Simulation summary

TiGa2Al [I4/mmm] by HSE => unit-cell volume (8 atoms) 123.3 Å³
K2AtBr [R-3m] by r2SCAN+rVV10 => cell volume (hexagonal axes) 483.8 Å³, number of formula units Z 3
LiCu2VS4 [P-42m] by r²SCAN => volume of the conventional unit cell 498.0 Å³, number of atoms in the cell 24
Ba2Bi2O5 [P4/mmm] by r²SCAN => volume of the conventional unit cell 162.5 Å³, number of formula units Z 1
PbSi2N4 [I-42d] by GGA-PBE => conventional cell volume (28 atoms) 337.9 Å³
LiBeP [P63mc] by HSE => cell volume 71.10 Å³, number of formula units Z 2
AgCl [F-43m] by r²SCAN => cell volume V (Z = 4) 214.1 Å³
B2 ZnAg by r²SCAN => cell volume V 31.10 Å³, number of atoms in the cell 2, volume per atom 15.55 Å³
Ta2V2C3 [C2/m] by r²SCAN => volume of the unit cell 157.9 Å³, number of atoms in the cell 14, volume per atom 11.28 Å³
Mg2FeH6 [Fm-3m] by SevenNet-0 (machine-learned potential) => cell volume V 262.3 Å³, number of formula units Z 4
LiMgZrAu [F-43m] by revTPSS => cell volume 282.9 Å³, number of atoms in the cell 16
SrTa2O3(PO4)2 [R-3m] by r²SCAN => cell volume V (hexagonal axes) 668.2 Å³, number of atoms in the cell 48
LuMg2TaO6 [R3] by HSE => unit-cell volume (hexagonal axes, Z = 3) 343.8 Å³
NaLiMnBr2Cl2 [Pm] by r²SCAN => volume of the unit cell (Z = 2) 335.5 Å³
HfGeSi2O8 [P3m1] by MACE-MPA-0 (machine-learned potential) => cell volume (12 atoms) 251.6 Å³
In6Al3GaP2As8 [C2] by HSE => volume of the conventional unit cell 1015 Å³, number of formula units Z 2, volume per atom 25.37 Å³